Calculated properties

DFT-PBEsol predicts that Cu4Hg2SiGeS8 (Pm) has a volume of the conventional unit cell of 305.6 Å³, a number of formula units Z of 1 and a volume per atom of 19.10 Å³.
DFT-PBEsol gives Sn3PbSe2Te2 (Fmm2) a cell volume V of 953.1 Å³ and a number of formula units Z of 4.
DFT-HSE06 gives Ba2SrY3Ag3Al3 (No. 44) a volume of the unit cell of 684.7 Å³ and a number of atoms in the cell of 24.
rev-vdW-DF2 gives Nb2Si3C3Sn2 (No. 156) a unit cell volume (10 atoms) of 154.8 Å³.
r2SCAN+rVV10 predicts that In3C5F5 (No. 1) has a volume of the unit cell (Z = 8) of 1477 Å³ and a volume per atom of 14.20 Å³.
PET-OMAD-S (machine-learned potential) gives Au2CdSnTe4 (No. 121) a unit cell volume (Z = 2) of 523.5 Å³ and a volume per atom of 32.72 Å³.
DFT-r2SCAN predicts that Nb2Ru3Ge2 (No. 160) has a unit-cell volume (hexagonal axes) of 332.8 Å³ and a number of formula units Z of 3.
DFT-PBEsol gives Nb3Mo3Pt2 (No. 155) a conventional cell volume (hexagonal axes) of 385.1 Å³ and a number of atoms in the cell of 24.
r2SCAN+rVV10 predicts that SnGe6Si (No. 111) has a volume of the conventional unit cell of 188.8 Å³ and a number of formula units Z of 1.
AM05 gives Fe4O5 (Cmcm) a unit cell volume of 340.6 Å³ and a number of atoms in the cell of 36.
AM05 predicts that CsOs2O6 (No. 227) has a unit cell volume (72 atoms) of 1047 Å³.
DFT-PBEsol gives GeSe2 (P3121) a unit cell volume of 234.2 Å³ and a number of formula units Z of 3.
PET-OMAD-S (machine-learned potential) gives Ir2RhSe8 (No. 2) a unit cell volume of 210.2 Å³ and a number of atoms in the cell of 11.
DFT-r2SCAN predicts that Nd2Si2O7 (neodymium disilicate) (No. 227) has a unit cell volume (88 atoms) of 965.4 Å³.
MACE-MPA-0+D3(BJ) (machine-learned potential) gives GaAlO3 (R3c) a unit cell volume (hexagonal axes, Z = 6) of 274.5 Å³.
DFT-r2SCAN predicts that ZrAuGa (F-43m) has a unit cell volume of 245.9 Å³ and a number of formula units Z of 4.
DFT-HSE06 gives Pb4Se3Te (No. 65) a volume of the conventional unit cell of 490.8 Å³, a number of formula units Z of 2 and a volume per atom of 30.68 Å³.
DFT-HSE06 gives Fe2Co3PtNi2 (No. 65) (remark: doubtful: the cell isn't fully relaxed) a volume of the conventional unit cell (16 atoms) of 198.1 Å³.
r2SCAN+rVV10 predicts that Mg19Sb13 (No. 10) has a cell volume of 2162 Å³, a number of atoms in the cell of 64 and a volume per atom of 33.78 Å³.
r2SCAN+rVV10 gives CsLi2TlTiO4 (No. 46) a unit-cell volume (36 atoms) of 560.2 Å³.
HISS predicts that TiNbRu3Ga (No. 38) has a unit cell volume of 171.5 Å³ and a number of atoms in the cell of 12.
MACE-MPA-0 (machine-learned potential) predicts that HfTiMo2N2 (Pm) has a cell volume V of 76.36 Å³, a number of formula units Z of 1 and a volume per atom of 12.73 Å³.
PET-OMat-S (machine-learned potential) predicts that Hf2Ta3WSn2 (No. 6) has a unit-cell volume of 159.9 Å³, a number of formula units Z of 1 and a volume per atom of 19.99 Å³.
HSEsol+SOC predicts that Y4HfZrN6 (C2/m) has a unit cell volume (24 atoms) of 314.9 Å³.
PET-MAD-S 1.6+D3(BJ) (machine-learned potential) predicts that Mo4S5Se3 (No. 156) has a unit-cell volume of 225.6 Å³, a number of formula units Z of 1 and a volume per atom of 18.80 Å³.
DFT-r2SCAN predicts that KBiO3 (Pn-3) has a volume of the unit cell of 1012 Å³, a number of formula units Z of 12 and a volume per atom of 16.86 Å³.
DFT-r2SCAN predicts that SrSc2Ir9 (No. 166) has a cell volume (hexagonal axes, Z = 3) of 615.6 Å³.
PBE0 predicts that HfSnO4 (No. 65) has a volume of the conventional unit cell of 147.8 Å³ and a number of atoms in the cell of 12.
DFT-r2SCAN predicts that LiCo8Ni23 (No. 123) has a cell volume V of 341.4 Å³ and a number of formula units Z of 1.
PET-MAD-S 1.6 (machine-learned potential) gives Lu3Bi3Al2N (Fmm2) a unit cell volume of 937.5 Å³ and a number of formula units Z of 4.
DFT-PBEsol gives Mg3Pd3P4 (No. 215) a cell volume V of 186.1 Å³ and a number of atoms in the cell of 10.
r2SCAN+rVV10 gives In5AlAs3Sb3 (No. 156) a volume of the unit cell of 365.0 Å³ and a number of atoms in the cell of 12.